Calculated properties

## ScVO2(SeO3)2 in P21/c, interstitial Sc
r²SCAN with HSE06 band edges results
remark: further charges may be stable
transition level above valence band (+3/+1): 2.02 eV
transition level below conduction band (+3/+1): 1.94 eV
transition level above valence band (+1/0): 2.36 eV
transition level below conduction band (+1/0): 1.59 eV

## Ga1 O6 Sc3 in No. 148, gallium-site vacancy, 3b site (0, 0, 0.5)
r²SCAN with HSE06 band edges results
transition level above valence band (-2/-3): 1.88 eV
transition level below conduction band (-2/-3): 4.38 eV

## MgGeP2 in I-42d, Co on Mg's site
DFT-HSE06 results
transition level above valence band (0/-1): 1.66 eV
transition level below conduction band (0/-1): 0.45 eV

## B1 Ca1 N3 Sr2 in No. 123, oxygen incorporated on the nitrogen sublattice, crystallographic site 1a located at 0, 0, 0
DFT-HSE06 results
remark: further charges may be stable
transition level above valence band (+1/0): 1.70 eV
transition level below conduction band (+1/0): 0.00 eV

## Zn2Ti3O8 in P4332, interstitial O
r²SCAN with HSE06 band edges results
transition level above valence band (+4/+3): 0.18 eV
transition level below conduction band (+4/+3): 4.24 eV
transition level above valence band (+3/+2): 0.92 eV
transition level below conduction band (+3/+2): 3.50 eV
transition level above valence band (+2/+1): 0.92 eV
transition level below conduction band (+2/+1): 3.49 eV

## Sr2BiScO6 in P21/c, Sc on Bi's site
r²SCAN with HSE06 band edges results
transition level above valence band (-1/-2): 1.33 eV
transition level below conduction band (-1/-2): 2.38 eV

## 4H-SiC in No. 186, vacancy–gallium defect pair (V_Si–Ga_Si)
DFT-r2SCAN results
remark: Ga_Si–v_Si(-1) can rearrange into a lower defect; Ga_Si–v_Si can rearrange into a lower defect
transition level above valence band (-1/-2): 1.33 eV

## cubic SrTiO3 in No. 221, iron incorporated on the strontium sublattice
r²SCAN with HSE06 band edges results
remark: The perfect crystal gains by a distortion that a defect or a carrier set off in another calculation, so it is probably unstable at 0 K, and these numbers are for the undistorted form
transition level above valence band (0/-1): 3.15 eV
transition level below conduction band (0/-1): 0.19 eV
experimental value: SrTiO3 (phase not stated): defect level above the valence band 0.6 eV (for Fe, 973 K, acceptor, approximate)

## reidite (ZrSiO4), cerium incorporated on the zirconium sublattice
r²SCAN with HSE06 band edges results
transition level above valence band (0/-1): 3.71 eV
transition level below conduction band (0/-1): 2.26 eV

## In1 La3 O6 in No. 36, indium-site vacancy
r²SCAN with HSE06 band edges results
remark: further charges may be stable
transition level above valence band (-1/-3): 1.67 eV
transition level below conduction band (-1/-3): 2.61 eV

## Ag2InAlO4 in P-3m1, Sn on In's site
DD-RSH-CAM results
transition level above valence band (+1/0): 2.70 eV
transition level below conduction band (+1/0): 0.06 eV

## Ga1 In1 O4 Zn1 in No. 10, vacancy–gallium defect pair (V_In–Ga_Zn), ordered arrangement of the alloy atoms
DFT-r2SCAN results
remark: Ga_Zn–v_In can rearrange into a lower defect
transition level above valence band (-1/-2): 0.45 eV

## Cu2 Ga1 In1 Se2 Te2 in No. 5, nitrogen incorporated on the tellurium sublattice
DFT-HSE06 results
transition level above valence band (0/-1): 0.03 eV
transition level below conduction band (0/-1): 0.94 eV

## hafnon (HfSiO4), neodymium incorporated on the hafnium sublattice
r²SCAN with HSE06 band edges results
remark: further charges may be stable; 4f levels left out
transition level above valence band (0/-1): 0.83 eV
transition level below conduction band (0/-1): 6.42 eV

## Bi2 La4 O9 in No. 1, lead incorporated on the bismuth sublattice, crystallographic site 1a located at 0.62, 0.08, 0.32
DFT-HSE06 results
remark: further charges may be stable
transition level above valence band (0/-1): 0.79 eV
transition level below conduction band (0/-1): 2.82 eV

## αII-VO(PO4), fluorine incorporated on the oxygen sublattice, Wyckoff position 8g (0.05, 0.73, 0.78)
DD-RSH-CAM results
remark: further charges may be stable
transition level above valence band (+1/0): 2.02 eV
transition level below conduction band (+1/0): 2.72 eV

## MgCdSi2As4 in I-4, C on As's site
r²SCAN with HSE06 band edges results
transition level above valence band (0/-1): 0.03 eV
transition level below conduction band (0/-1): 1.85 eV

## orthorhombic Ba2In2O5, lanthanum incorporated on the barium sublattice
r²SCAN with HSE06 band edges results
remark: further charges may be stable
transition level above valence band (+1/0): 2.17 eV
transition level below conduction band (+1/0): 0.02 eV

## beta-Si3N4 in P63/m, Al on Si's site next to Ge on Si's site
DFT-r2SCAN results
transition level above valence band (0/-1): 0.18 eV

## ordered Hf0.5Zr0.5O2 in No. 7, silicon–silicon defect pair (Si_Hf–Si_Hf), ordered arrangement of the alloy atoms
DFT-HSE06 results
remark: the host may rearrange around Si_Hf–Si_Hf(+2)
transition level above valence band (+2/+1): 0.73 eV
transition level below conduction band (+2/+1): 4.85 eV

## Ba2 Bi2 O7 in No. 74, antisite bismuth on the barium sublattice, crystallographic site 4a located at 0, 0, 0
DD-RSH-CAM results
remark: further charges may be stable
transition level above valence band (+1/0): 2.29 eV
transition level below conduction band (+1/0): 0.01 eV

## Ag3 Ge3 P6 Sn2 in No. 217, tin-site vacancy
DFT-HSE06 results
remark: further charges may be stable
transition level above valence band (0/-1): 0.02 eV
transition level below conduction band (0/-1): 0.48 eV
transition level above valence band (-1/-2): 0.09 eV
transition level below conduction band (-1/-2): 0.41 eV

## S4 Si1 Sr2 in No. 11, silicon-site vacancy
r²SCAN with HSE06 band edges results
remark: further charges may be stable; By its imaginary polar vibration the perfect crystal would distort at 0 K, and these numbers are for the undistorted form
transition level above valence band (+2/0): 1.39 eV
transition level below conduction band (+2/0): 2.58 eV
transition level above valence band (0/-2): 1.51 eV
transition level below conduction band (0/-2): 2.46 eV
transition level above valence band (-2/-4): 2.44 eV
transition level below conduction band (-2/-4): 1.54 eV

## CoP3 skutterudite, oxygen incorporated on the phosphorus sublattice
r²SCAN with HSE06 band edges results
transition level above valence band (0/-1): 0.01 eV
transition level below conduction band (0/-1): 0.18 eV

## amorphous Al25Hf12.5O62.5, calcium incorporated on the hafnium site, site-averaged
DFT-r2SCAN results
remark: the same calculation in HSE06 failed its lab check; a learned potential made the glass
transition level above valence band (0/-1): 0.75 eV
transition level above valence band (-1/-2): 0.70 eV
transition level above valence band (0/-2): 0.73 eV

## Y5ScN6 in C2/m, interstitial Y
r²SCAN with HSE06 band edges results
remark: further charges may be stable
transition level above valence band (+3/+2): 1.06 eV
transition level below conduction band (+3/+2): 0.01 eV
transition level above valence band (+2/+1): 1.06 eV
transition level below conduction band (+2/+1): 0.00 eV
transition level above valence band (+1/0): 1.07 eV
transition level below conduction band (+1/0): 0.00 eV

## Ge1 In2 Se1 in No. 122, magnesium incorporated on the indium sublattice
r²SCAN+rVV10 with HSE06 band edges results
transition level above valence band (0/-1): 0.15 eV
transition level below conduction band (0/-1): 0.33 eV

## chalcopyrite MgSnAs2 in I-42d, interstitial Sn
r²SCAN+rVV10 with HSE06 band edges results
remark: further charges may be stable
transition level above valence band (+2/+1): 0.85 eV
transition level below conduction band (+2/+1): 0.44 eV
transition level above valence band (+1/0): 1.06 eV
transition level below conduction band (+1/0): 0.24 eV

## beta-Ga2O3 in C2/m, interstitial Pd
DFT-HSE06 results
remark: further charges may be stable
transition level above valence band (+4/+2): 1.16 eV
transition level below conduction band (+4/+2): 3.05 eV
transition level above valence band (+2/+1): 2.08 eV
transition level below conduction band (+2/+1): 2.13 eV
transition level above valence band (+1/0): 2.79 eV
transition level below conduction band (+1/0): 1.42 eV

## C9H5N3 in No. 14, nitrogen-site vacancy, 4e (0.38, 0.04, 0.66)
DD-RSH-CAM results
transition level above valence band (+1/0): 0.33 eV
transition level below conduction band (+1/0): 4.11 eV
transition level above valence band (0/-1): 2.95 eV
transition level below conduction band (0/-1): 1.49 eV

## ordered In1.5Al0.5O3 in No. 148, silicon incorporated on the aluminum sublattice, crystallographic site 3a located at 0, 0, 0
DFT-HSE06 results
remark: further charges may be stable
transition level above valence band (+1/0): 3.31 eV
transition level below conduction band (+1/0): 0.03 eV

## wurtzite GaN, nitrogen–indium defect pair (N_i–In_Ga)
DFT-HSE06 results
remark: In_Ga–N_i(-1) is lower with its parts further apart
transition level above valence band (0/-1): 2.67 eV
transition level below conduction band (0/-1): 0.53 eV